{"formula": "As₆Hf₄O₂₄Sr(01-12) slab", "sg": "R-3, No. 148", "case": "terminated by As over O", "xc": "r²SCAN", "occupied surface-state energy relative to the VBM [eV]": 1.03, "onset of empty surface states below the bulk CB edge [eV]": 0.22, "isotropic surface stress f (tensile positive) [N/m]": 1.2}